When intermetallic CaPdGa4 (Cmcm) is calculated with r²SCAN, the E_above_hull is 45 meV atom⁻¹, the cohesive energy (E_coh) is 3.44 eV/atom, the density of states at the Fermi energy is 0.30 per eV per atom, the band-structure Sommerfeld coefficient γ_band is 4.26 mJ/(mol K²) and the theoretical density is 6.39 g/cc.

We ran r²SCAN on titanium vanadium silicide (Ti5V5Si6) (Amm2) and found that its E_above_hull is 12 meV atom⁻¹, its cohesive energy (E_coh) is 5.43 eV/atom, its density of states at the Fermi energy is 0.59 per eV per atom, its band-structure Sommerfeld coefficient γ_band is 22.2 mJ/(mol K²) and its theoretical density is 4.90 g/cc.

When intermetallic CaSn5 (P6/mmm) is calculated with r²SCAN, the E_above_hull is 123 meV atom⁻¹, the cohesive energy (E_coh) is 3.22 eV/atom, the density of states at the Fermi energy is 0.44 per eV per atom, the band-structure Sommerfeld coefficient γ_band is 6.18 mJ/(mol K²), the theoretical density is 6.43 g/cc and the formation energy with SOC is -0.150 eV/atom.

We ran PBEsol+DMFT on intermetallic Mg2RuAl (Cmcm) and found that its Sommerfeld coefficient γ is 3.956 mJ/(mol K²).

When Sr2Cu2ZnO2Se2 (I4/mmm) is calculated with r²SCAN, the isochoric molar heat capacity at 50 K is 76.5 J/(mol K), the isochoric molar heat capacity at 100 K is 144.0 J/(mol K), the isochoric molar heat capacity at 200 K is 191.7 J/(mol K), the isochoric molar heat capacity at 298 K is 207.9 J/(mol K), the isochoric molar heat capacity at 600 K is 219.6 J/(mol K) and the isochoric molar heat capacity at 1000 K is 223.2 J/(mol K).

When calcium magnesium selenide (Ca2MgSe3) (P-3m1) is calculated with r²SCAN, the lowest ω_opt(Γ) (< 0 if imaginary) is 90.55 cm⁻¹, the mean linear expansion coefficient α at 300 K is 15.32 ×10⁻⁶ K⁻¹, the CTE perpendicular to c at 300 K is 15.69 ×10⁻⁶ K⁻¹, the linear expansion coefficient α_∥c at 300 K is 14.59 ×10⁻⁶ K⁻¹, the mean Gruneisen parameter ⟨γ⟩ (300 K) is 1.593 and the molar heat capacity at constant pressure and 300 K is 145.38 J/(mol K).

We ran r²SCAN on BaSrZn2SnSi (P3m1) and found that its E_above_hull is 43 meV atom⁻¹, its cohesive energy (E_coh) is 2.99 eV/atom, its density of states at the Fermi energy is 0.23 per eV per atom, its band-structure Sommerfeld coefficient γ_band is 3.30 mJ/(mol K²), its theoretical density is 5.02 g/cc and its formation energy with SOC is -0.536 eV/atom.

We ran PBEsol+DMFT on tungsten ruthenium cobalt silicide (WRuCoSi3) (Pmm2) and found that its Sommerfeld coefficient γ is 6.402 mJ/(mol K²).

We ran r2SCAN+U+rVV10 on potassium manganese bromide (KMn5Br12) (C2/m) and found that its E_above_hull is 49 meV atom⁻¹, its density of states at the Fermi energy is 0.29 per eV per atom, its band-structure Sommerfeld coefficient γ_band is 12.2 mJ/(mol K²) and its theoretical density is 4.17 g/cc.

We ran PBEsol+DMFT on Ti2CSb (R-3m) and found that its Sommerfeld coefficient γ is 8.632 mJ/(mol K²).

We ran r²SCAN on strontium indium zirconium oxide (Sr2InZrO6) (P2_1/c) and found that its E_above_hull is 106 meV atom⁻¹, its cohesive energy (E_coh) is 5.66 eV/atom, its density of states at the Fermi energy is 0.66 per eV per atom, its band-structure Sommerfeld coefficient γ_band is 15.5 mJ/(mol K²) and its theoretical density is 5.64 g/cc.

We ran r²SCAN on lanthanum scandium indium oxide (La2ScInO6) (P2_1/c) and found that its isochoric molar heat capacity at 50 K is 37 J/(mol K), its isochoric molar heat capacity at 100 K is 94 J/(mol K), its isochoric molar heat capacity at 200 K is 170 J/(mol K), its isochoric molar heat capacity at 298 K is 205 J/(mol K), its isochoric molar heat capacity at 600 K is 237 J/(mol K) and its isochoric molar heat capacity at 1000 K is 245 J/(mol K).

We ran PBEsol+DMFT on Co2PdGeSi2 (P4/mmm) (at 6 GPa) and found that its Sommerfeld coefficient γ is 28.182 mJ/(mol K²).

When actinium aluminum oxide (AcAlO3) (Pm-3m) is calculated with r2SCAN, harmonic, at constant volume, the r2SCAN harmonic phonon heat capacity at 298 K is 95.5 J/(mol K).

When intermetallic MnFe2Co2 (C2/m) is calculated with PBEsol+DMFT, the Sommerfeld coefficient γ is 39.960 mJ/(mol K²).

When titanium gallium nitride (Ti10Ga6N) (P-31m) is calculated with r²SCAN, the isochoric molar heat capacity at 50 K is 71 J/(mol K), the isochoric molar heat capacity at 100 K is 214 J/(mol K), the isochoric molar heat capacity at 200 K is 343 J/(mol K), the isochoric molar heat capacity at 298 K is 382 J/(mol K), the isochoric molar heat capacity at 600 K is 413 J/(mol K) and the isochoric molar heat capacity at 1000 K is 420 J/(mol K).

We ran r2SCAN+U on CoGa2TiO6 (R3) and found that its isochoric molar heat capacity at 50 K is 18 J/(mol K), its isochoric molar heat capacity at 100 K is 66 J/(mol K), its isochoric molar heat capacity at 200 K is 145 J/(mol K), its isochoric molar heat capacity at 298 K is 188 J/(mol K), its isochoric molar heat capacity at 600 K is 231 J/(mol K) and its isochoric molar heat capacity at 1000 K is 242 J/(mol K).

When intermetallic NbWMo2 (P4/mmm) is calculated with r²SCAN, the entropy at 298.15 K is 117.80 J/(mol K).

When ZrTiSeTe3 (Pm) is calculated with PBEsol+DMFT, the Sommerfeld coefficient γ is 4.512 mJ/(mol K²).

We ran r²SCAN on thallium manganese chromium selenide (Tl2MnCr2Se6) (C2/m) and found that its E_above_hull is 0.0 meV atom⁻¹, its cohesive energy (E_coh) is 3.40 eV/atom, its density of states at the Fermi energy is 0.14 per eV per atom, its band-structure Sommerfeld coefficient γ_band is 3.5 mJ/(mol K²), its theoretical density is 6.36 g/cc and its formation energy with SOC is -0.692 eV/atom.

When magnesium vanadium boride (MgVB4) (P6/mmm) is calculated with r²SCAN, the E_above_hull is 14 meV atom⁻¹, the cohesive energy (E_coh) is 5.67 eV/atom, the density of states at the Fermi energy is 0.18 per eV per atom, the band-structure Sommerfeld coefficient γ_band is 2.58 mJ/(mol K²) and the theoretical density is 3.76 g/cc.

When intermetallic Rh2Al5 (P6_3/mmc) is calculated with r²SCAN, the E_above_hull is 0.0 meV atom⁻¹, the cohesive energy (E_coh) is 4.92 eV/atom, the density of states at the Fermi energy is 0.08 per eV per atom, the band-structure Sommerfeld coefficient γ_band is 1.40 mJ/(mol K²) and the theoretical density is 5.35 g/cc.

We ran r²SCAN on intermetallic Ru3TiAl2 (P-3m1) and found that its mean linear expansion coefficient α at 300 K is 6.972 ×10⁻⁶ K⁻¹, its mean Gruneisen parameter ⟨γ⟩ (300 K) is 1.720, its molar heat capacity at constant pressure and 300 K is 137.58 J/(mol K) and its entropy at 298.15 K is 152.64 J/(mol K).

We ran PBEsol on B3PAsSb (P3m1) and found that its molar heat capacity at constant pressure and 300 K is 103.02 J/(mol K), its entropy at 298.15 K is 94.92 J/(mol K) and its directionally averaged long-wavelength refractive index is 3.218.

We ran PBEsol+DMFT on intermetallic Hf5Fe4Ga (P4/mmm) and found that its Sommerfeld coefficient γ is 29.16 mJ/(mol K²).

When strontium dicarbide (SrC2) (R-3m) is calculated with r2SCAN, harmonic, at constant volume, the r2SCAN harmonic phonon heat capacity at 298 K is 60.9 J/(mol K).

We ran r2SCAN+rVV10 on Sc3SbTe2 (Immm) and found that its E_above_hull is 42 meV atom⁻¹, its cohesive energy (E_coh) is 4.68 eV/atom, its density of states at the Fermi energy is 0.62 per eV per atom, its band-structure Sommerfeld coefficient γ_band is 8.82 mJ/(mol K²), its theoretical density is 5.62 g/cc and its formation energy with SOC is -1.263 eV/atom.

In the lab, NbCo2 (Fd-3m) shows a standard entropy of 22 cal/(mol K) (298 K). We ran r²SCAN on C15 NbCo2 and found that its phonon entropy S_ph(50 K) is 5.4 J/(mol K), its phonon entropy S_ph(100 K) is 24.0 J/(mol K), its phonon entropy S_ph(200 K) is 60.9 J/(mol K), its phonon entropy S_ph(298 K) is 87.3 J/(mol K), its phonon entropy S_ph(600 K) is 137.4 J/(mol K) and its phonon entropy S_ph(1000 K) is 175.2 J/(mol K).

When K2Cu2PuTe4 (C2/m) is calculated with r2SCAN+rVV10, the E_above_hull is 3 meV atom⁻¹, the cohesive energy (E_coh) is 3.56 eV/atom, the density of states at the Fermi energy is 0.49 per eV per atom, the band-structure Sommerfeld coefficient γ_band is 10.35 mJ/(mol K²), the theoretical density is 5.98 g/cc and the formation energy with SOC is -0.917 eV/atom.

When MgIn2(BO3)2 (P-1) is calculated with r²SCAN, the phonon entropy S_ph(50 K) is 15 J/(mol K), the phonon entropy S_ph(100 K) is 53 J/(mol K), the phonon entropy S_ph(200 K) is 131 J/(mol K), the phonon entropy S_ph(298 K) is 197 J/(mol K), the phonon entropy S_ph(600 K) is 346 J/(mol K) and the phonon entropy S_ph(1000 K) is 474 J/(mol K).

When amorphous zinc indium silicon gallium oxide (Zn0.46In0.26Si0.15Ga0.13O1.345) is calculated with r2SCAN+rVV10 (remark: a learned potential made the glass), the phonon entropy S_ph (T = 300 K) is 2.53 k_B per atom and the ZPE is 68.8 meV atom⁻¹.

We ran r²SCAN on intermetallic NbMnPd6 (P4/mmm) and found that its E_above_hull is 0.0 meV atom⁻¹, its cohesive energy (E_coh) is 4.73 eV/atom, its density of states at the Fermi energy is 0.25 per eV per atom, its band-structure Sommerfeld coefficient γ_band is 4.72 mJ/(mol K²) and its theoretical density is 10.81 g/cc.